DFT results

r²SCAN+rVV10 run on BaLaIr (P-3m1) finished: exfoliation energy per unit area = 23.0 meV/Å², E_exf = 71 meV/atom, interlayer binding energy for an energetically more favourable stacking = 29.4 meV/Å², monolayer DOS at EF = 0.61 per eV per atom, Φ_monolayer = 2.45 eV
r²SCAN+rVV10 run on hafnium disulfide (R-3m) finished: exfoliation energy per unit area = 16.1 meV/Å², E_exf = 61 meV/atom, interlayer binding energy for an energetically more favourable stacking = 17.9 meV/Å²
r²SCAN+rVV10 run on As2Te2S (R-3m) finished: exfoliation energy per unit area = 20.4 meV/Å², isolated-layer ionization energy IE (work function if metallic) = 5.06 eV, net sheet magnetisation of a free-standing layer = 0 μB per nm², computed monolayer Eg,dir − Eg = 0.07 eV, computed Eg(monolayer) − Eg(bulk) = 0.35 eV
r²SCAN+rVV10 run on HfTe (P4/nmm) finished: exfoliation energy per unit area = 32.0 meV/Å², exfoliation energy E_exf (dispersion term omitted) = 10.0 meV/Å²
r²SCAN+rVV10 run on TiIrTe4 (P2/m) finished: exfoliation energy per unit area = 20.7 meV/Å², E_exf = 82 meV/atom, interlayer binding energy for an energetically more favourable stacking = 21.9 meV/Å², monolayer DOS at EF = 0.45 per eV per atom, Φ_monolayer = 4.84 eV
r²SCAN+D4 run on Ta2Mo2O11 (R-3m) finished: exfoliation energy per unit area = 28.51 meV/Å²
r²SCAN+rVV10 run on Ba2RhZn (P63/mmc) finished: exfoliation energy per unit area = 34.9 meV/Å², E_exf = 149 meV/atom, monolayer DOS at EF = 0.86 per eV per atom, Φ_monolayer = 2.58 eV, net magnetic moment of the monolayer = 0.48 μB per formula unit
r²SCAN+D4 run on HfSe5 (Cmcm) finished: exfoliation energy per unit area = 13.8 meV/Å², exfoliation energy E_exf (dispersion term omitted) = 3.95 meV/Å²
r²SCAN+D4 run on GeSiSe3 (C2/m) finished: exfoliation energy per unit area = 16.9 meV/Å²
r²SCAN+rVV10 run on TlInGe2Cl8 (P-1) finished: exfoliation energy per unit area = 16.0 meV/Å², E_exf = 70 meV/atom, monolayer IP = 6.74 eV
r²SCAN+D4 run on Ga2SeS (P-3m1) finished: exfoliation energy per unit area = 15.1 meV/Å², isolated-layer ionization energy IE (work function if metallic) = 6.246 eV, net sheet magnetisation of a free-standing layer = 0 μB per nm², computed monolayer Eg,dir − Eg = 0.19 eV, computed Eg(monolayer) − Eg(bulk) = 0.90 eV
r²SCAN+rVV10 run on HfTiS6 (Pm) finished: exfoliation energy per unit area = 21.7 meV/Å², E_exf = 48 meV/atom, electrostatic potential step across the monolayer = 0.29 eV, layer height h from lowest to highest nucleus = 5.77 Å
r²SCAN+D4 run on Zr2Se3S3 (Pm) finished: exfoliation energy per unit area = 15.2 meV/Å², isolated-layer ionization energy IE (work function if metallic) = 5.574 eV, net sheet magnetisation of a free-standing layer = 0 μB per nm², computed monolayer Eg,dir − Eg = 0.00 eV, computed Eg(monolayer) − Eg(bulk) = 0.08 eV
r²SCAN+rVV10 run on Pr(NH2SO3)3·2H2O (P-1) (remark: 4f levels left out) finished: exfoliation energy per unit area = 30.5 meV/Å², E_exf = 39 meV/atom, rigid-layer exfoliation energy = 38.2 meV/Å², monolayer IP = 7.10 eV
r²SCAN+rVV10 run on nickel phosphorus triselenide (C2/m) finished: exfoliation energy per unit area = 18.1 meV/Å², exfoliation energy E_exf (dispersion term omitted) = 3.4 meV/Å²
r²SCAN+rVV10 run on ruthenium monosulfide (P4/nmm) finished: exfoliation energy per unit area = 27.5 meV/Å², E_exf = 103 meV/atom, monolayer DOS at EF = 0.25 per eV per atom, Φ_monolayer = 4.82 eV, layer height h from lowest to highest nucleus = 2.48 Å
r²SCAN+rVV10 run on GdHI2 (P63/mmc) finished: exfoliation energy per unit area = 14.8 meV/Å²
r²SCAN+D4 run on lutetium tritelluride (P21/m) finished: exfoliation energy per unit area = 13.4 meV/Å²
vdW-DF3-opt2 run on Ti2CCl2 (P-3m1) finished: exfoliation energy per unit area = 18.68 meV/Å²
r²SCAN+rVV10 run on SnGeO3 (R-3) finished: exfoliation energy per unit area = 16.5 meV/Å², E_exf = 35 meV/atom, monolayer IP = 5.93 eV
r²SCAN+rVV10 run on ZrTiTe4 (P2/m) finished: exfoliation energy per unit area = 22.12 meV/Å²
r²SCAN+rVV10 run on YUSe4 (C2/m) finished: exfoliation energy per unit area = 15.1 meV/Å², E_exf = 74 meV/atom, interlayer binding energy for an energetically more favourable stacking = 15.5 meV/Å²
r²SCAN+rVV10 run on UHf2S6 (C2/m) finished: exfoliation energy per unit area = 16.0 meV/Å², E_exf = 65 meV/atom, interlayer binding energy for an energetically more favourable stacking = 17.0 meV/Å², monolayer DOS at EF = 0.28 per eV per atom, band overlap energy of an isolated layer = 0.50 eV
r²SCAN+rVV10 run on Ta2PtSe2S4 (C2/m) finished: exfoliation energy per unit area = 22.8 meV/Å², E_exf = 77 meV/atom, monolayer DOS at EF = 0.13 per eV per atom, band overlap energy of an isolated layer = 0.66 eV, Φ_monolayer = 5.35 eV